Calculated properties

With DFT-r2SCAN, we obtain for B27 TiSi a volume of the unit cell (Z = 4) of 117.9 Å³.
Calculations on Al3InSb3As [R3m] with MACE-MPA-0 (machine-learned potential) yield a conventional cell volume (hexagonal axes) of 709.3 Å³ and a number of atoms in the cell of 24.
With DFT-r2SCAN, we obtain for ZrGe2 [P6222] a cell volume V of 162.6 Å³ and a number of formula units Z of 3.
With r2SCAN+rVV10, we obtain for K4NaCuO3 [Immm] a unit cell volume of 354.6 Å³ and a number of formula units Z of 2.
Calculations on CaSc2Si2 [P4mm] with DFT-PBEsol yield a volume of the conventional unit cell (5 atoms) of 144.9 Å³.
With rev-vdW-DF2, we obtain for SeO3 [Ama2] a unit cell volume (16 atoms) of 238.1 Å³ and a volume per atom of 14.88 Å³.
Calculations on ZnCd3Hg2S6 [P1] with DFT-r2SCAN yield a unit cell volume (Z = 1) of 294.1 Å³.
Calculations on L12 Pd3Cu with DFT-r2SCAN yield a cell volume V of 56.48 Å³ and a number of atoms in the cell of 4.
Calculations on NaLiO [F-43m] with DFT-r2SCAN yield a unit cell volume (Z = 4) of 135.7 Å³ and a volume per atom of 11.31 Å³.
With SevenNet-l3i5 (machine-learned potential), we obtain for SnS [Pnma] a unit cell volume (Z = 4) of 203.9 Å³ and a volume per atom of 25.48 Å³.
Calculations on hexagonal HoMnO3 [P63cm] with DFT-r2SCAN yield a cell volume of 365.4 Å³ and a number of formula units Z of 6.
With DFT-r2SCAN, we obtain for Gd2Ag2SeS3 [Cm] a volume of the conventional unit cell of 369.8 Å³ and a number of formula units Z of 2.